Q: What does r2SCAN+rVV10 give for CoICl [Cc, #9]?
A: The volume of the conventional unit cell (Z = 4) is 358.4 Å³.

Task: estimate the r2SCANh result for mercury(II) sulfide [P42/mnm, #136].
Answer: volume of the conventional unit cell 216.0 Å³ and number of atoms in the cell 8

Task: estimate the HSE06+D3 result for samarium(III) phosphate [P21/c, #14].
Answer: unit cell volume 278.6 Å³ and number of formula units Z 4

Q: What does r²SCAN give for cubic vanadium(III) nitride?
A: The unit cell volume (Z = 4) is 71.36 Å³ and the volume per atom is 8.920 Å³.